DFT results

Formula  Space group  Theory  Result
Hf2ON2  C2/c  r2SCAN shifted to the HSE06 gap  refractive index extrapolated to infinite wavelength 2.52; optical dielectric constant 6.37; refractive index at 589 nm 2.64; zero-frequency electronic birefringence Δn(0) 0.119; Δn(589 nm) 0.139; Abbe number (ν_d) 17
Bi5O7(NO3)  P21/c  r2SCAN shifted to the HSE06 gap  refractive index extrapolated to infinite wavelength 2.11; optical dielectric constant 4.43; refractive index at 589 nm 2.17; zero-frequency electronic birefringence Δn(0) 0.054; Δn(589 nm) 0.062; Abbe number (ν_d) 22
KPbCeBr6  P-31c  r2SCAN+U shifted to the HSE06 gap  refractive index extrapolated to infinite wavelength 1.70; optical dielectric constant 2.90; refractive index at 589 nm 1.73; zero-frequency electronic birefringence Δn(0) 0.034; Δn(589 nm) 0.037; Abbe number (ν_d) 41
Tm6SeO12  R-3  r2SCAN shifted to the HSE06 gap  refractive index extrapolated to infinite wavelength 1.93; optical dielectric constant 3.73; refractive index at 589 nm 1.96; zero-frequency electronic birefringence Δn(0) 0.011; Δn(589 nm) 0.008; Abbe number (ν_d) 42
SrCu2(BO3)2  I-42m  r2SCAN shifted to the HSE06 gap  refractive index extrapolated to infinite wavelength 1.73; optical dielectric constant 3.00; refractive index at 589 nm 1.76; zero-frequency electronic birefringence Δn(0) 0.210; Δn(589 nm) 0.241; Abbe number (ν_d) 31
Ti8O15  P1  r2SCAN+U shifted to the HSE06 gap  refractive index extrapolated to infinite wavelength 2.62; optical dielectric constant 6.84; refractive index at 589 nm 2.14; zero-frequency electronic birefringence Δn(0) 0.439; Δn(589 nm) 0.247; threshold energy for direct absorption of 1 per micrometer 1.26 eV
NaLiZnH4  Cmcm  r2SCAN shifted to the HSE06 gap  refractive index extrapolated to infinite wavelength 1.78; optical dielectric constant 3.18; refractive index at 589 nm 1.83; zero-frequency electronic birefringence Δn(0) 0.018; Δn(589 nm) 0.022; Abbe number (ν_d) 22
Sr3SF3  R-3  r2SCAN shifted to the HSE06 gap  refractive index extrapolated to infinite wavelength 2.05; optical dielectric constant 4.19; zero-frequency electronic birefringence Δn(0) 0.129; Δn(589 nm) 1.051; threshold energy for direct absorption of 1 per micrometer 1.81 eV
Ag2MgSnTe4  I-4  r2SCAN+rVV10 shifted to the HSE06 gap  refractive index extrapolated to infinite wavelength 2.97; optical dielectric constant 8.82; refractive index at 589 nm 2.93; zero-frequency electronic birefringence Δn(0) 0.004; Δn(589 nm) 0.118; threshold energy for direct absorption of 1 per micrometer 1.18 eV
KSr2UO5  Immm  r2SCAN+U shifted to the HSE06 gap  refractive index extrapolated to infinite wavelength 1.85; optical dielectric constant 3.41; refractive index at 589 nm 1.88; zero-frequency electronic birefringence Δn(0) 0.075; Δn(589 nm) 0.081; Abbe number (ν_d) 34
K3SmAc2Te6  C2/m  r2SCAN+rVV10 shifted to the HSE06 gap  refractive index extrapolated to infinite wavelength 2.40; optical dielectric constant 5.76; refractive index at 589 nm 2.65; zero-frequency electronic birefringence Δn(0) 0.139; Δn(589 nm) 0.228; threshold energy for direct absorption of 1 per micrometer 2.80 eV
Pb2Pd(SeO3)2Cl2  P21/c  r2SCAN shifted to the HSE06 gap  refractive index extrapolated to infinite wavelength 2.06; optical dielectric constant 4.24; refractive index at 589 nm 2.13; zero-frequency electronic birefringence Δn(0) 0.072; Δn(589 nm) 0.071; Abbe number (ν_d) 20
MnAuPaO6  P42nm  r2SCAN+U shifted to the HSE06 gap  refractive index extrapolated to infinite wavelength 3.07; optical dielectric constant 9.42; refractive index at 589 nm 2.40; zero-frequency electronic birefringence Δn(0) 0.055; Δn(589 nm) 0.512; threshold energy for direct absorption of 1 per micrometer 1.13 eV
Bi10O12(SeO4)3  C2  r2SCAN shifted to the HSE06 gap  refractive index extrapolated to infinite wavelength 2.15; optical dielectric constant 4.64; refractive index at 589 nm 2.22; zero-frequency electronic birefringence Δn(0) 0.064; Δn(589 nm) 0.074; Abbe number (ν_d) 24
Na2Bi5AuO11  P4/mbm  r2SCAN shifted to the HSE06 gap  refractive index extrapolated to infinite wavelength 2.29; optical dielectric constant 5.24; refractive index at 589 nm 2.40; zero-frequency electronic birefringence Δn(0) 0.105; Δn(589 nm) 0.117; threshold energy for direct absorption of 1 per micrometer 3.24 eV
Rb3Ce3NpS8  R-3m  r2SCAN+rVV10 shifted to the HSE06 gap  refractive index extrapolated to infinite wavelength 2.05; optical dielectric constant 4.22; refractive index at 589 nm 2.24; zero-frequency electronic birefringence Δn(0) 0.223; Δn(589 nm) 0.419; threshold energy for direct absorption of 1 per micrometer 2.44 eV